{"formula": "InSb", "xc": "TPSS", "unit cell volume (8 atoms) [Å³]": 287.0}
{"formula": "O5P2", "sg": "P41212, No. 92", "xc": "r2SCAN", "unit cell volume [Å³]": 280.0, "number of formula units Z": 4}
{"formula": "ordered Mg0.25Zn0.75MoO4", "sg": "C2, No. 5", "xc": "HSE06", "unit cell volume [Å³]": 526.7, "number of atoms in the cell": 48}
{"formula": "TiNb4", "sg": "R-3m", "xc": "r2SCAN", "unit cell volume (hexagonal axes) [Å³]": 267.3, "number of formula units Z": 3}
{"formula": "GePt4Si3", "sg": "Pm, No. 6", "xc": "MACE-MPA-0 (machine-learned potential)", "unit cell volume [Å³]": 124.6, "number of formula units Z": 1, "volume per atom [Å³]": 15.57}
{"formula": "WMoC", "sg": "P21212", "xc": "PET-MAD-S 1.6 (machine-learned potential)", "unit cell volume (Z = 4) [Å³]": 149.3}
{"formula": "NTiV", "sg": "P4/nmm, No. 129", "xc": "PET-OMat-S (machine-learned potential)", "unit cell volume (Z = 2) [Å³]": 66.99}
{"formula": "CaMgSi", "sg": "P-6m2, No. 187", "xc": "PBEsol", "unit cell volume [Å³]": 68.41, "number of formula units Z": 1, "volume per atom [Å³]": 22.80}
{"formula": "CO2", "sg": "P6222, No. 180", "xc": "SevenNet-l3i5 (machine-learned potential)", "unit cell volume [Å³]": 75.37, "number of atoms in the cell": 9}
{"formula": "CsKNa2Te2", "sg": "P4mm, No. 99", "xc": "WC", "unit cell volume [Å³]": 223.0, "number of formula units Z": 1}
{"formula": "ordered Ga0.2Al0.8N", "sg": "I4/m, No. 87", "xc": "LDA", "unit cell volume (20 atoms) [Å³]": 166.8, "volume per atom [Å³]": 8.338}
{"formula": "HfN3TaZr", "sg": "C2/c, No. 15", "xc": "r2SCAN", "unit cell volume (24 atoms) [Å³]": 273.2}
{"formula": "B2 AlIr", "sg": "Pm-3m, No. 221", "xc": "PBEsol", "unit cell volume (2 atoms) [Å³]": 26.81}
{"formula": "O5Ti4", "sg": "I4/m, No. 87", "xc": "HSE12s", "unit cell volume (Z = 2) [Å³]": 176.6, "volume per atom [Å³]": 9.810}
{"formula": "SrGaSi", "sg": "P-6m2", "xc": "r2SCAN", "unit cell volume (Z = 1) [Å³]": 71.66}
{"formula": "O4SbV", "sg": "C2, No. 5", "xc": "HSE06", "unit cell volume [Å³]": 213.6, "number of atoms in the cell": 12}